monoclinic ZnCdSn3O8 (Cm, #8), +0.5% uniaxial strain along [010]
functional: DFT-r2SCAN
maximum distance from Sn to its first-shell neighbors: 2.115 Å
mean ε_trans: -0.138 %

monoclinic MoSn3S6Se2 (C2/m, #12), at 2 GPa
functional: DFT-r2SCAN
maximum distance from Sn to its first-shell neighbors: 2.686 Å
change in cell volume: -4.495 %